First-principles data

PBEsol gives Sc2AgLiSe4 (I-4) a unit cell volume of 417.4 Å³ and a number of formula units Z of 2.
PBEsol gives PdBa3O4 (I4/mmm) a unit cell volume (Z = 2) of 281.1 Å³ and a volume per atom of 17.57 Å³.
r2SCAN predicts that MoPt3 (P63/mmc) has a unit cell volume (Z = 2) of 122.3 Å³ and a volume per atom of 15.29 Å³.
SevenNet-l3i5 (machine-learned potential) gives CsCN (R3m) a unit cell volume (hexagonal axes, Z = 3) of 234.7 Å³ and a volume per atom of 26.08 Å³.
r2SCAN gives Li8Cu3Sb4 (P-43m) a unit cell volume (Z = 1) of 248.2 Å³.
r2SCAN gives VLa2N3 (C2/c) a cell volume of 730.6 Å³ and a number of atoms in the cell of 48.
r2SCAN predicts that MgNi3Ge2 (P63/mmc) has a unit cell volume of 157.0 Å³ and a number of atoms in the cell of 12.
r2SCAN gives SrNiAg (P21/m) a cell volume (Z = 12) of 869.0 Å³.